When Fr3MnBr5 (I4/mcm) is calculated with r²SCAN+U+rVV10, the d_NN(Mn–Br) is 2.50 Å and the d_NN(Fr–Br) is 3.61 Å.
We ran r²SCAN on Cu₂La₈Zn (C2/m) and found that its d_NN(La–Cu) is 2.84 Å and its d_NN(La–Zn) is 3.19 Å.
We ran r²SCAN+rVV10 on Cl₈Hg₂Os (C2/m) and found that its d_NN(Os–Cl) is 2.28 Å and its d_NN(Hg–Cl) is 2.39 Å.
We ran r²SCAN on MgNiRh (Imma) and found that its first-neighbor distance r(Ni–Ni) is 2.38 Å, its d_NN(Ni–Rh) is 2.47 Å and its d_NN(Mg–Rh) is 2.84 Å.
When CsInTe₃Yb (Cmcm) is calculated with r²SCAN+rVV10, the d_NN(In–Te) is 2.77 Å, the d_NN(Yb–Te) is 3.16 Å and the d_NN(Cs–Te) is 3.85 Å.
When Al₃C₃Ta₄Ti₂ (C2/c) is calculated with r²SCAN, the d_NN(Ti–C) is 2.13 Å, the d_NN(Ta–C) is 2.15 Å and the d_NN(Ti–Al) is 2.85 Å.
When IrNi₇Zn₄ (P1̄) is calculated with r²SCAN, the first-neighbor distance r(Ni–Ni) is 2.48 Å, the d_NN(Ni–Zn) is 2.49 Å and the d_NN(Ni–Ir) is 2.52 Å.
When CaRh₃Zr₂ (P4/mmm) is calculated with r²SCAN, the d_NN(Zr–Rh) is 2.71 Å and the d_NN(Ca–Rh) is 3.14 Å.
We ran r²SCAN+U on MnO₆RhSn (P4₂nm) and found that its d_NN(Mn–O) is 1.89 Å, its d_NN(Rh–O) is 1.95 Å and its d_NN(Sn–O) is 2.03 Å.
We ran r²SCAN on Ca₂Cu₃Si₂ (C2/m) and found that its d_NN(Cu–Si) is 2.42 Å and its d_NN(Ca–Si) is 3.03 Å.
When Cu2(PO4)(OH) (P21/c) is calculated with r²SCAN+U, the d_NN(H–O) is 0.97 Å, the d_NN(P–O) is 1.52 Å and the d_NN(Cu–O) is 1.93 Å.
When GaRbTe₂ (I4/mcm) is calculated with r²SCAN+rVV10, the d_NN(Ga–Te) is 2.65 Å and the first-neighbor distance r(Rb–Rb) is 3.51 Å.